- ZnGa4As4S (space group R3m, no. 160): HSE06 + SOC thermoelectric power of the undoped crystal parallel to the a axis at 900 K -457 uV/K, intrinsic Seebeck coefficient along the c axis at 900 K -835 uV/K
- SiP2Se6 (space group R3, no. 146): r2SCAN + SOC (remark: The undoped crystal's own electrons and holes change the coefficient by 10 μV/K or more up to 10¹⁸ per cm³ at 900 K, and the second set's often at heavier doping and lower temperature too. Those values hang on the gap, and on giving electrons and holes the same relaxation time. r2SCAN usually makes a gap too narrow. HSE06 gives these bands a gap of 1.72 eV) Seebeck coefficient α at 900 K without doping -528 uV/K
- YPdAs (space group Pnma, no. 62): r2SCAN + SOC (remark: The undoped crystal's own electrons and holes change the coefficient by 10 μV/K or more up to 10¹⁹ per cm³ at 300 K, up to 10²⁰ at 600 K and up to 10²⁰ at 900 K, and the second set's often at heavier doping and lower temperature too. Those values, of which some even have their sign reversed, hang on the gap, and on giving electrons and holes the same relaxation time. r2SCAN can close a real gap. HSE06 gives these bands a gap of 0.02 eV) thermoelectric power of the undoped crystal parallel to the a axis at room temperature 8 uV/K, thermoelectric power of the undoped crystal parallel to the a axis at 600 K -59 uV/K, thermoelectric power of the undoped crystal parallel to the a axis at 900 K -73 uV/K, intrinsic S_bb(300 K) 31 uV/K, intrinsic S_bb(600 K) 22 uV/K, intrinsic S_bb(900 K) 12 uV/K
- Ba3Ge2N2 (space group P21/m, no. 11): r2SCAN + SOC (remark: The undoped crystal's own electrons and holes change the coefficient by 10 μV/K or more up to 10²¹ per cm³ at 300 K, up to 10²¹ at 600 K and up to 10²¹ at 900 K, and the second set's often at heavier doping and lower temperature too. Those values, of which some even have their sign reversed, hang on the overlap, and on giving electrons and holes the same relaxation time. r2SCAN can close a real gap. HSE06 gives these bands no gap) Seebeck coefficient α at room temperature without doping -6 uV/K, Seebeck coefficient α at 600 K without doping -14 uV/K, Seebeck coefficient α at 900 K without doping -22 uV/K